{"compound": "monoclinic CuS₂Cl", "space_group": "#14", "method": "r2SCAN+rVV10", "size of the Cl NMR quadrupolar coupling CQ [MHz]": 16.4, "frequency of the uppermost Cl NQR line [MHz]": 8.96}
{"compound": "MnAl2I2Cl6", "space_group": "C2/m", "method": "r2SCAN+U+rVV10", "size of the Al NMR quadrupolar coupling CQ [MHz]": 6.67, "frequency of the uppermost Al NQR line [MHz]": 1.96, "EFG Vzz (I) [×10²¹ V/m²]": 42.8, "asymmetry parameter of the electric field gradient at I": 0.40, "size of the I NMR quadrupolar coupling CQ [MHz]": 712, "frequency of the uppermost I NQR line [MHz]": 207}
{"compound": "orthorhombic La₂BaH₈", "space_group": "#71", "method": "r²SCAN", "size of the La NMR quadrupolar coupling CQ [MHz]": 28.5, "frequency of the uppermost La NQR line [MHz]": 6.11}
{"compound": "tetragonal NiEu₂H₆", "space_group": "#139", "method": "r²SCAN", "size of the Ni NMR quadrupolar coupling CQ [MHz]": 5.46, "frequency of the uppermost Ni NQR line [MHz]": 2.73}
{"compound": "AlRuIrO6", "space_group": "P-31c", "method": "r²SCAN", "size of the Ru NMR quadrupolar coupling CQ [MHz]": 36.5, "frequency of the uppermost Ru NQR line [MHz]": 10.9, "EFG Vzz (O) [×10²¹ V/m²]": 7.54, "asymmetry parameter of the electric field gradient at O": 0.58, "size of the O NMR quadrupolar coupling CQ [MHz]": 4.66, "frequency of the uppermost O NQR line [MHz]": 1.32}
{"compound": "orthorhombic Sn₂CuSrSe₄", "space_group": "#63", "method": "r2SCAN+rVV10", "size of the Cu NMR quadrupolar coupling CQ [MHz]": 12.0, "frequency of the uppermost Cu NQR line [MHz]": 6.34, "EFG Vzz (Sn) [×10²¹ V/m²]": -2.16, "asymmetry parameter of the electric field gradient at Sn": 0.76}
{"compound": "monoclinic Ca₃SrBa₂Te₆", "space_group": "#12", "method": "r2SCAN+rVV10", "size of the Sr NMR quadrupolar coupling CQ [MHz]": 5.28, "frequency of the uppermost Sr NQR line [MHz]": 0.867}
{"compound": "tetragonal CoCaSi", "space_group": "#129", "method": "r2SCAN+rVV10", "size of the Co NMR quadrupolar coupling CQ [MHz]": 32.4, "frequency of the uppermost Co NQR line [MHz]": 6.95, "EFG Vzz (Si) [×10²¹ V/m²]": 1.90, "asymmetry parameter of the electric field gradient at Si": 0.00}
{"compound": "orthorhombic BiSr₄NTe", "space_group": "#63", "method": "r2SCAN+rVV10", "size of the N NMR quadrupolar coupling CQ [MHz]": 0.987, "frequency of the uppermost N NQR line [MHz]": 0.750, "EFG Vzz (Te) [×10²¹ V/m²]": -5.43, "asymmetry parameter of the electric field gradient at Te": 0.17}
{"compound": "monoclinic lithium zinc orthogermanate (Li₂ZnGeO₄)", "space_group": "#7", "method": "r²SCAN", "size of the Ge NMR quadrupolar coupling CQ [MHz]": 3.61, "frequency of the uppermost Ge NQR line [MHz]": 0.591}
{"compound": "orthorhombic Al₂GeS₄", "space_group": "#66", "method": "r²SCAN", "size of the Ge NMR quadrupolar coupling CQ [MHz]": 8.40, "frequency of the uppermost Ge NQR line [MHz]": 1.35}
{"compound": "lithium strontium hexafluoroaluminate (LiSAF)", "method": "r²SCAN", "size of the Sr NMR quadrupolar coupling CQ [MHz]": 32.5, "frequency of the uppermost Sr NQR line [MHz]": 5.41, "EFG Vzz (Al) [×10²¹ V/m²]": 0.009, "asymmetry parameter of the electric field gradient at Al": 0.00, "size of the Al NMR quadrupolar coupling CQ [MHz]": 0.030, "frequency of the uppermost Al NQR line [MHz]": 0.009}
{"compound": "orthorhombic Ga₃HfSc", "space_group": "#63", "method": "r²SCAN", "size of the Hf NMR quadrupolar coupling CQ [MHz]": 1104, "frequency of the uppermost Hf NQR line [MHz]": 233}
{"compound": "tetragonal BiNi₂Sc₅", "space_group": "#140", "method": "r²SCAN", "size of the Bi NMR quadrupolar coupling CQ [MHz]": 5.21, "frequency of the uppermost Bi NQR line [MHz]": 0.868}
{"compound": "CrCo2GaC", "space_group": "P4/mmm", "method": "r²SCAN", "size of the Co NMR quadrupolar coupling CQ [MHz]": 47.4, "frequency of the uppermost Co NQR line [MHz]": 9.87, "EFG Vzz (Ga) [×10²¹ V/m²]": 2.79, "asymmetry parameter of the electric field gradient at Ga": 0.00, "size of the Ga NMR quadrupolar coupling CQ [MHz]": 11.5, "frequency of the uppermost Ga NQR line [MHz]": 5.77}
{"compound": "monoclinic ZrScSr₂O₆", "space_group": "#14", "method": "r²SCAN", "size of the Sc NMR quadrupolar coupling CQ [MHz]": 2.39, "frequency of the uppermost Sc NQR line [MHz]": 0.500, "EFG Vzz (Zr) [×10²¹ V/m²]": 1.32, "asymmetry parameter of the electric field gradient at Zr": 0.08, "size of the Zr NMR quadrupolar coupling CQ [MHz]": 5.63, "frequency of the uppermost Zr NQR line [MHz]": 1.69}
{"compound": "tetragonal SnSrLi₂S₄", "space_group": "#121", "method": "r²SCAN", "size of the S NMR quadrupolar coupling CQ [MHz]": 21.7, "frequency of the uppermost S NQR line [MHz]": 10.9}
{"compound": "KGdPo2", "space_group": "R-3m", "method": "r2SCAN+rVV10", "size of the Gd NMR quadrupolar coupling CQ [MHz]": 1.35, "frequency of the uppermost Gd NQR line [MHz]": 0.715, "EFG Vzz (Po) [×10²¹ V/m²]": 0.074, "asymmetry parameter of the electric field gradient at Po": 0.95}
{"compound": "tetragonal Zn₃Sr₂As₂O₂", "space_group": "#139", "method": "r²SCAN", "size of the As NMR quadrupolar coupling CQ [MHz]": 16.5, "frequency of the uppermost As NQR line [MHz]": 8.25, "EFG Vzz (O) [×10²¹ V/m²]": 6.15, "asymmetry parameter of the electric field gradient at O": 0.54, "size of the O NMR quadrupolar coupling CQ [MHz]": 3.81, "frequency of the uppermost O NQR line [MHz]": 1.09}
{"compound": "monoclinic ZrTh₂Sr₃As₆", "space_group": "#12", "method": "r2SCAN+rVV10", "size of the Zr NMR quadrupolar coupling CQ [MHz]": 0.548, "frequency of the uppermost Zr NQR line [MHz]": 0.152}
{"compound": "orthorhombic AuLaBaSe₂S", "space_group": "#63", "method": "r2SCAN+rVV10", "size of the La NMR quadrupolar coupling CQ [MHz]": 17.1, "frequency of the uppermost La NQR line [MHz]": 3.35, "EFG Vzz (Se) [×10²¹ V/m²]": 20.4, "asymmetry parameter of the electric field gradient at Se": 0.05, "EFG Vzz (S) [×10²¹ V/m²]": -7.74, "asymmetry parameter of the electric field gradient at S": 0.98}
{"compound": "KLi2UBr6", "space_group": "C2/c", "method": "r2SCAN+U", "size of the Li NMR quadrupolar coupling CQ [MHz]": 0.014, "frequency of the uppermost Li NQR line [MHz]": 0.008}
{"compound": "orthorhombic MgZn₂Br₆·6H₂O", "space_group": "#71", "method": "r2SCAN+rVV10", "size of the Zn NMR quadrupolar coupling CQ [MHz]": 7.36, "frequency of the uppermost Zn NQR line [MHz]": 2.18}
{"compound": "monoclinic MnNbOF₅·4H₂O", "space_group": "#4", "method": "r2SCAN+U+rVV10", "size of the Nb NMR quadrupolar coupling CQ [MHz]": 97.0, "frequency of the uppermost Nb NQR line [MHz]": 16.1}